Task: estimate the DFT-r2SCAN result for ordered Ba0.5Sr0.5In3 [Pmm2].
Answer: reflectivity for light of wavelength 450 nm 63 %, reflectivity for light of wavelength 550 nm 62 %, reflectivity for light of wavelength 633 nm 63 % and reflectivity for light of wavelength 650 nm 63 %